{"formula": "magnesium metastannate (MgSnO3)", "sg": "No. 161", "xc": "r2SCAN", "unit cell volume (hexagonal axes, Z = 6) [Å³]": 333.6}
{"formula": "WCoSi", "sg": "No. 91", "xc": "r2SCAN", "unit cell volume [Å³]": 145.0, "number of atoms in the cell": 12}
{"formula": "GaAl2As2Sb", "sg": "No. 44", "xc": "LDA", "unit cell volume (12 atoms) [Å³]": 289.1, "volume per atom [Å³]": 24.09}
{"formula": "Sr3Cd6Sb4P2", "sg": "No. 12", "xc": "r2SCAN+rVV10", "unit cell volume [Å³]": 839.4, "number of formula units Z": 2, "volume per atom [Å³]": 27.98}
{"formula": "MnC6S", "sg": "No. 38", "xc": "r2SCAN+rVV10", "unit cell volume (Z = 2) [Å³]": 214.4}
{"formula": "PbBiSe2F", "sg": "No. 129", "xc": "WC", "unit cell volume [Å³]": 243.9, "number of atoms in the cell": 10}
{"formula": "ordered Sr0.5Ca0.5ScPO", "sg": "No. 6", "xc": "r2SCAN+rVV10", "unit cell volume (8 atoms) [Å³]": 179.0, "volume per atom [Å³]": 22.37}
{"formula": "Cs3CrO4F", "sg": "No. 140", "xc": "r2SCAN", "unit cell volume (Z = 4) [Å³]": 788.8}